DFT results

Task: estimate the r²SCAN result for CoPd7 [Fm-3m] (remark: metallic, and in good metals electrons carry most of the heat).
Answer: electronic thermal conductivity at 300 K from the Wiedemann–Franz law (PBEsol) 130 W/m·K, bulk-to-shear modulus ratio 2.79, longitudinal acoustic velocity 4.85 km/s, shear wave velocity 2.39 km/s, mean acoustic wave velocity 2.68 km/s, Debye temperature (ΘD) 327 K and theoretical minimum κL 0.90 W/m·K

Task: estimate the r²SCAN result for Cu2MgSr [R-3m] (remark: metallic, and in good metals electrons carry most of the heat).
Answer: carrier thermal conductivity at 300 K according to the Wiedemann–Franz law 64 W/m·K, bulk-to-shear modulus ratio 2.41, longitudinal acoustic velocity 3.92 km/s, shear wave velocity 2.02 km/s, mean acoustic wave velocity 2.27 km/s, Debye temperature (ΘD) 238 K and theoretical minimum κL 0.55 W/m·K

Q: What does r²SCAN give for CrB-type ZrSi (remark: metallic, and in good metals electrons carry most of the heat)?
A: The carrier thermal conductivity at 300 K according to the Wiedemann–Franz law is 55 W/m·K, the bulk-to-shear modulus ratio is 1.53, the longitudinal acoustic velocity is 7.07 km/s, the shear wave velocity is 4.18 km/s, the mean acoustic wave velocity is 4.63 km/s, the Debye temperature (ΘD) is 530 K and the theoretical minimum κL is 1.3 W/m·K.

Q: What does r²SCAN give for V3WAl2C2 [P3m1] (remark: metallic, and in good metals electrons carry most of the heat)?
A: The carrier thermal conductivity at 300 K according to the Wiedemann–Franz law is 36 W/m·K, the bulk-to-shear modulus ratio is 1.42, the longitudinal acoustic velocity is 7.34 km/s, the shear wave velocity is 4.42 km/s, the mean acoustic wave velocity is 4.89 km/s, the Debye temperature (ΘD) is 633 K and the theoretical minimum κL is 1.7 W/m·K.